Calculated properties

the tetragonal ordered In0.5Al0.5N(110) surface (#122) (top layer N, then InAl) was studied in r²SCAN, where its calculated gap at face equals 1.44 eV.